First-principles data

Q: What does r²SCAN+rVV10 give for ZrOSe (space group P2_13)?
A: The total magnetic moment per formula unit is 0.00 μB.

Task: estimate the r2SCAN result for SrFeSi (space group P-6m2).
Answer: total magnetic moment per formula unit 0.00 μB